DFT results

With r2SCAN+rVV10, we obtain for Bi4As2S3 (P-3m1) a magnetic moment of 0.00 μB per atom.
Calculations on KAuPuSe3 (Cmcm) with r2SCAN+rVV10 yield a largest spin magnetic moment in an atom-centered sphere of 4.32 μ_B.
With r2SCAN+rVV10, we obtain for RbNdTe4 (P4/nbm) an effective mass of electrons of 0.53 m0.
With DD-RSH-CAM, we obtain for F on O's site in bixbyite In2O3 (Ia-3) (remark: further charges may be stable) a (+/0) CTL above the VBM of 3.67 eV and a (+/0) CTL below the CBM of 0.03 eV.
Calculations on arsenic nitride (C2/m) with r2SCAN+rVV10 yield a mean net atomic charge of As from Bader analysis of 0.02 e and a mean net atomic charge of N from Bader analysis of -0.02 e.
Calculations on tellurium (R-3) (at T = 300 K) with r2SCAN+rVV10 yield a median free path of the heat carriers of 10 nm, a median velocity of the phonons responsible for heat conduction of 1.3 km s⁻¹ and a median τ of heat-carrying phonons of 7.9 ps.
With r²SCAN, we obtain for Pr9Ga4 (I4/m) an electron population outside the atomic regions per formula unit of 0.08.
With r2SCAN+rVV10, we obtain for Bi(01-12) on hexagonal Co(10-11) an ideal work of separation of 2.13 J m⁻², a shortest interatomic distance across the interface of 2.68 Å and a work function difference (Bi minus Co) of -0.749 eV.